Computed values

H dissolved in Pd with a vacancy fraction of 200 ppm under +0.6 GPa at T = 25 °C | DFT (PBE) (remark: positive pressure is hydrostatic tension) | migration energy: 0.246 eV | binding energy of the trap: 0.148 eV